Simulation summary

1. BaCd2O3 [Cmcm, orthorhombic]: derived from DFT (r2SCAN) band gap of the r2SCAN starting point for G0W0 1.29 eV